First-principles data

According to r²SCAN, BiCu3Se3 (space group No. 148) has a mean Bader charge (Bi) of 1.06 e, a mean Bader charge (Cu) of 0.38 e and a mean Bader charge (Se) of -0.74 e. At the r²SCAN+U+rVV10 level, Cu3(SeO3)2Br2 (space group No. 12) shows a mean Bader charge (Cu) of 1.20 e, a mean Bader charge (Se) of 2.05 e, a mean Bader charge (Br) of -0.54 e and a mean Bader charge (O) of -1.10 e. At the r²SCAN level, PtGeSb (space group No. 14) shows a mean Bader charge (Pt) of -0.86 e, a mean Bader charge (Ge) of 0.42 e and a mean Bader charge (Sb) of 0.44 e. According to r²SCAN, Ca2Pd2Zn (space group No. 15) has a mean Bader charge (Ca) of 1.35 e, a mean Bader charge (Pd) of -1.23 e and a mean Bader charge (Zn) of -0.23 e.